Calculated properties

Formula; Symmetry; Case; Theory; Result
Cr₂AgS₄; No. 10; -; r2SCAN with spin–orbit coupling; "magnetic anisotropy energy density 0.067 MJ/m³; magnetocrystalline anisotropy (MCA) 0.027 meV per magnetic atom; magnetic anisotropy field HK 0.36 T; κ (magnetic hardness) 0.63; theoretical maximum energy product 42 kJ/m³; magnetization due to electron spin 0.46 T"
NbLiO₂; No. 160; Hᵢ; r2SCAN with HSE06 band edges; "unpaired-electron count n_unp at a net charge of +1 0.00; unpaired-electron count n_unp at a net charge of 0 1; unpaired-electron count n_unp at a net charge of -1 0.00"